First-principles data

crystal; symmetry; theory; result
Zn2SnP2Te; I-4m2; r2SCAN+rVV10; "volume of the unit cell 289.1 Å³; number of atoms in the cell 12; volume per atom 24.09 Å³"
tetragonal Al3Ga2Ti; P-4m2; DFT-PBEsol; conventional cell volume (Z = 1) 98.40 Å³
monoclinic YNa2SbO4; P2/m; hybrid DFT (HSE06); "cell volume V 112.1 Å³; number of formula units Z 1"
monoclinic CsGeBr2Cl; Cm; DFT (r2SCAN); cell volume V (Z = 2) 350.4 Å³
tetragonal SnZrO4; I4_1md; DFT (r2SCAN); "cell volume V 301.4 Å³; number of formula units Z 4; volume per atom 12.56 Å³"
orthorhombic Co3MnSc2; Cmmm; DFT-PBEsol; "conventional cell volume 159.9 Å³; number of atoms in the cell 12"
CaAu2InS4; I-42m; r2SCAN+D3(BJ); "cell volume V 341.7 Å³; number of atoms in the cell 16"
rhombohedral Pd8PtLa3; R-3m; PET-OMAD-S (machine-learned potential); "volume of the conventional unit cell (hexagonal axes, Z = 3) 677.8 Å³; volume per atom 18.83 Å³"
SnGeO4; I-4m2; DFT-PBEsol; unit cell volume (12 atoms) 145.8 Å³
orthorhombic Ir2Hf; Cmmm; hybrid DFT (HSE06); "volume of the conventional unit cell 190.4 Å³; number of formula units Z 4; volume per atom 15.87 Å³"
hexagonal NbTa2C3; P-62c; DFT (r2SCAN); "unit-cell volume 145.9 Å³; number of atoms in the cell 12"
MgAgP; P4/nmm; hybrid DFT (HSE06); "cell volume 106.2 Å³; number of atoms in the cell 6"
A15 Ta3Ge; -; DFT-PBE; "conventional cell volume 138.7 Å³; number of formula units Z 2; volume per atom 17.34 Å³"
orthorhombic Nb2CdZnO7; Imma; DFT-PBEsol; "unit-cell volume (44 atoms) 538.6 Å³; volume per atom 12.24 Å³"
half-Heusler BiNiMg; -; SevenNet-l3i5 (machine-learned potential); cell volume V (Z = 4) 246.8 Å³
tetragonal Sr2SbNbO6; P4/mmm; DFT-PBEsol; "unit-cell volume 146.2 Å³; number of atoms in the cell 10"